r2SCAN run on Al2 O5 Si1 (space group C2/m, monoclinic) finished: conventional cell volume = 142.2 Å³, number of formula units Z = 2, volume per atom = 8.890 Å³
PBEsol run on Bi15 Ca38 Mn7 N15 (space group P4/mmm, tetragonal) finished: unit cell volume = 1610 Å³, number of atoms in the cell = 75, volume per atom = 21.47 Å³
r2SCAN run on alpha-quartz-type gallium orthoarsenate (space group P3121, trigonal) finished: volume of the conventional unit cell = 247.7 Å³, number of atoms in the cell = 18, volume per atom = 13.76 Å³
HSE06+D3 run on Te2O2SeS (space group Pm) finished: unit cell volume (Z = 1) = 122.8 Å³